Computed values

Calculations on germanium incorporated on the lanthanum site (Ge_La) in amorphous LaAlO₃ with HSE06 (remark: this method missed its lab check; a learned potential made the glass) yield a standard deviation of the vertical 0 → +1 trap level above the valence band edge, taken over sites of 0.62 eV, a standard deviation of the vertical 0 → -1 trap level above the valence band edge, taken over sites of 0.44 eV and a standard deviation of the vertical -1 → 0 trap level above the valence band edge, taken over sites of 0.33 eV.
Calculations on Rh on Al's site in amorphous Zr2Al2O7 with HSE06 (remark: this method missed its lab check; a learned potential made the glass) yield a standard deviation of the vertical +1 → 0 trap level above the valence band edge, taken over sites of 0.17 eV, a standard deviation of the vertical 0 → +1 trap level above the valence band edge, taken over sites of 0.19 eV, a standard deviation of the vertical 0 → -1 trap level above the valence band edge, taken over sites of 0.51 eV, a standard deviation of the vertical -1 → 0 trap level above the valence band edge, taken over sites of 0.19 eV, a standard deviation of the vertical -1 → -2 trap level above the valence band edge, taken over sites of 0.44 eV and a standard deviation of the vertical -2 → -1 trap level above the valence band edge, taken over sites of 0.28 eV.
With HSE06, we obtain for calcium at an interstitial site (Caᵢ) in amorphous SiN₁.₃₃₃ (remark: this method missed its lab check in oxides; a learned potential made the glass; only 2 of 6 sites gave a value) a standard deviation of the vertical 0 → +1 trap level above the valence band edge, taken over sites of 0.12 eV.
Calculations on bromine incorporated on the oxygen site (Br_O) in amorphous Si₂N₂O with HSE06 (remark: this method missed its lab check in oxides; a learned potential made the glass) yield a standard deviation of the vertical 0 → +1 trap level above the valence band edge, taken over sites of 0.79 eV and a standard deviation of the vertical 0 → -1 trap level above the valence band edge, taken over sites of 0.77 eV.
Calculations on arsenic incorporated on the hafnium site (As_Hf) in amorphous Al₂HfO₅ with HSE06 (remark: this method missed its lab check; a learned potential made the glass) yield a standard deviation of the vertical +1 → 0 trap level above the valence band edge, taken over sites of 0.44 eV, a standard deviation of the vertical 0 → +1 trap level above the valence band edge, taken over sites of 0.35 eV, a standard deviation of the vertical 0 → -1 trap level above the valence band edge, taken over sites of 0.29 eV and a standard deviation of the vertical -1 → 0 trap level above the valence band edge, taken over sites of 0.33 eV.
With HSE06, we obtain for electrons trapped by the film itself in amorphous ZrSiO₄ (remark: this method missed its lab check; a learned potential made the glass; only 3 of 6 sites gave a value; often inside a band) a standard deviation of the vertical -1 → -2 trap level above the valence band edge, taken over sites of 0.32 eV.
With HSE06, we obtain for barium incorporated on the aluminum site (Ba_Al) in amorphous Al₂O₃ (remark: this method missed its lab check; a learned potential made the glass; only 3 of 6 sites gave a value) a standard deviation of the vertical 0 → -1 trap level above the valence band edge, taken over sites of 0.09 eV.
With HSE06, we obtain for silver incorporated on the hafnium site (Ag_Hf) in amorphous HfSiO₄ (remark: this method missed its lab check; a learned potential made the glass) a standard deviation of the vertical 0 → -1 trap level above the valence band edge, taken over sites of 0.25 eV, a standard deviation of the vertical -1 → -2 trap level above the valence band edge, taken over sites of 0.47 eV, a standard deviation of the vertical -2 → -1 trap level above the valence band edge, taken over sites of 0.19 eV, a standard deviation of the vertical -2 → -3 trap level above the valence band edge, taken over sites of 0.31 eV and a standard deviation of the vertical -3 → -2 trap level above the valence band edge, taken over sites of 0.38 eV.
With HSE06, we obtain for zinc incorporated on the silicon site (Zn_Si) in amorphous SiO₂ (remark: this method missed its lab check; a learned potential made the glass; HSE06 spreads holes too much in silica) a standard deviation of the vertical -1 → 0 trap level above the valence band edge, taken over sites of 0.14 eV, a standard deviation of the vertical -1 → -2 trap level above the valence band edge, taken over sites of 0.31 eV and a standard deviation of the vertical -2 → -1 trap level above the valence band edge, taken over sites of 0.38 eV.